Q: What does r2SCAN + SOC give for electron carriers in Rb2Ba3Cu2Sb2S10 (C2/m)?
A: The peak τ-scaled power factor σS²/τ at room temperature is 12 ×10¹⁰ W/(m K² s), the peak τ-scaled power factor σS²/τ at 600 K is 16 ×10¹⁰ W/(m K² s) and the peak τ-scaled power factor σS²/τ at 900 K is 17 ×10¹⁰ W/(m K² s).